Calculated properties

| Compound | Space group | System | Functional | Remark | Work function [eV] |
|---|---|---|---|---|---|
| Ti3Ni4 | R-3 | (10-11) surface, ending in Ti over Ni | r2SCAN | - | 3.93 |
| Ti4CuAl3 | R3m | (11-20) surface, 5.7 Å film | optB88-vdW | doubtful: the cells may differ in a second way, such as a distortion that only some of them made, so their differences needn't come from the stated change | 3.34 |
| Cu7Zn2 intermetallic | - | film with its surfaces parallel to the (10-10) planes, thickness of about 12 Å, with substitution of the outermost Cu by Ni | rev-vdW-DF2 | - | 4.96 |
| tetragonal titanium silicide (Ti2Si) | I4/mcm | (201) slab | PBEsol | - | 3.76 |
| Zr2N | P42/mnm | (301) surface | r2SCAN | - | 3.09 |
| Sn5Se7 | C2/m | (100) surface, ending in Sn over Se | r2SCAN+rVV10 | - | 4.43 |
| YScInAl | F-43m | (110) surface, 10.0 Å film | r2SCAN | - | 3.47 |
| monoclinic Pd6Au2Ag intermetallic | C2/m | (001) slab, 7.9 Å thick film | r2SCAN+SOC | - | 4.71 |
| MnAu2Sn6 | Immm | (001) surface, 21.4 Å film | optB86b-vdW | - | 4.60 |
| rhombohedral scandium magnesium oxide (Sc6Mg3O) | R-3m | (01-12) slab, top layer 2 Mg, then Sc | r2SCAN | - | 3.15 |
| L12 Ir3Ti(110) | Pm-3m | top layer 2 Ir, then TiIr | r2SCAN | - | 4.68 |
| monoclinic Pd2AsSe(001) | P21/c | 5.7 Å thick film | TM | - | 4.92 |
| rhombohedral chromium tin selenide (CrSn3Se6) | R3 | (10-11) slab, top layer a half-occupied layer of Se, then Sn | r2SCAN+rVV10 | - | 5.08 |
| CoGa2Al | Cmcm | (110) surface, ending in Al over Co | r2SCAN | - | 4.36 |
| monoclinic hafnium zirconium carbide (HfZrC) | C2/m | (100) slab | r2SCAN | - | 4.50 |
| cubic niobium germanide (Nb13Ge3) | Fm-3 | (211) slab | r2SCAN | - | 3.83 |
| tetragonal Sc2AuZn intermetallic | P4/mmm | (001) slab, top layer 2 Sc, then AuZn | r2SCAN | - | 3.49 |
| tetragonal Mn4Fe2Ga3 intermetallic | I4/mmm | (107) slab | r2SCAN | - | 4.37 |
| cubic Pd2AuBi intermetallic | Fm-3m | (111) slab, top layer Bi, then Pd | r2SCAN | - | 4.11 |
| tetragonal Ba3Mg2 intermetallic | P4/mmm | (101) slab, 4.2 Å thick film | HSE03 | - | 2.55 |
| hexagonal Ni2SbTe(11-21) | P-6m2 | non-spin-polarized | r2SCAN | - | 4.61 |
| cubic Li2MgAg intermetallic | Fm-3m | (210) slab | r2SCAN | - | 3.22 |
| D03 AlFe3(331) | - | - | r2SCAN | - | 4.33 |
| L21 InAg2Tb(111) | - | top layer Ag, then In | r2SCAN | - | 3.89 |
| SrMn2C2 | I4/mmm | (100) surface, 3.5 Å film | optPBE-vdW | - | 4.19 |
| Laves phase Ni3Ti2Si(10-10) | - | non-spin-polarized | PBEsol | - | 4.26 |
| Y2PtAl | P4/mmm | (110) surface, 7.5 Å film | PBEsol | - | 3.65 |
| rhombohedral SrCa3Al8 intermetallic | R3m | (10-11) slab, top layer Al, then Sr | r2SCAN | - | 3.20 |
| tetragonal lanthanum manganese platinum silicide (La2MnPt3Si4) | P-4m2 | (112) slab, top layer Pt, then Si | r2SCAN | - | 3.88 |
| orthorhombic La3Ga2Sn3 intermetallic | Cmcm | (110) slab, top layer Sn, then Sn and 2 La | r2SCAN | - | 3.42 |
| C36 Zn2Hf(0001) | P63/mmc | top layer 3 Zn, then Hf and Zn | r2SCAN | - | 4.72 |
| tetragonal Ho2PtGa8 intermetallic | P4/mmm | (113) slab | r2SCAN | - | 4.26 |